{"compound": "cubic YZrW₄", "space_group": "No. 216", "method": "r2SCAN", "optical absorption per unit volume of a small spherical particle in water between 400 and 700 nm [μm²/μm³]": 10, "optical absorption per unit volume of a small spherical particle in water between 700 and 1350 nm [μm²/μm³]": 4.3}
{"compound": "monoclinic Ni₈PtP₂", "space_group": "No. 8", "method": "r2SCAN", "optical absorption per unit volume of a small spherical particle in water between 400 and 700 nm [μm²/μm³]": 18, "optical absorption per unit volume of a small spherical particle in water between 700 and 1350 nm [μm²/μm³]": 4.2}
{"compound": "rhombohedral Ni₃RhGa₄", "space_group": "No. 146", "method": "r2SCAN", "optical absorption per unit volume of a small spherical particle in water between 400 and 700 nm [μm²/μm³]": 15, "optical absorption per unit volume of a small spherical particle in water between 700 and 1350 nm [μm²/μm³]": 5.9}
{"compound": "cubic NbFe₄In", "space_group": "No. 216", "method": "r2SCAN", "optical absorption per unit volume of a small spherical particle in water between 400 and 700 nm [μm²/μm³]": 12, "optical absorption per unit volume of a small spherical particle in water between 700 and 1350 nm [μm²/μm³]": 4.3}
{"compound": "Ba2Ag3Zn4In", "space_group": "P-4m2", "method": "r2SCAN", "optical absorption per unit volume of a small spherical particle in water between 400 and 700 nm [μm²/μm³]": 25, "optical absorption per unit volume of a small spherical particle in water between 700 and 1350 nm [μm²/μm³]": 4.2}
{"compound": "cubic ScIrCuSn", "space_group": "No. 216", "method": "r2SCAN", "optical absorption per unit volume of a small spherical particle in water between 400 and 700 nm [μm²/μm³]": 14, "optical absorption per unit volume of a small spherical particle in water between 700 and 1350 nm [μm²/μm³]": 7.7}
{"compound": "tetragonal LiHfAl₆", "space_group": "No. 123", "method": "r2SCAN", "optical absorption per unit volume of a small spherical particle in water between 400 and 700 nm [μm²/μm³]": 8.0, "optical absorption per unit volume of a small spherical particle in water between 700 and 1350 nm [μm²/μm³]": 4.2}
{"compound": "hexagonal Ba₂AuZnGe₂", "space_group": "No. 187", "method": "r2SCAN", "optical absorption per unit volume of a small spherical particle in water between 400 and 700 nm [μm²/μm³]": 21, "optical absorption per unit volume of a small spherical particle in water between 700 and 1350 nm [μm²/μm³]": 5.7}